| crystal | symmetry | theory | result |
|---|---|---|---|
| LaCuAl | No. 14 | DFT (r2SCAN) | reflectance (λ = 450 nm) 54 %; reflectance (λ = 550 nm) 54 %; reflectance (λ = 633 nm) 55 %; reflectance (λ = 650 nm) 56 % |
| TaBO4 | No. 141 | DFT (r2SCAN) | total magnetic moment per atom 0.00 μB per atom |